Simulation summary

Calculations on Zr4TeS7 (space group Cm) with rVV10 yield an alloy formation enthalpy from the P63mc parent compounds ZrTe2 and ZrS2 of 6.553 meV/atom.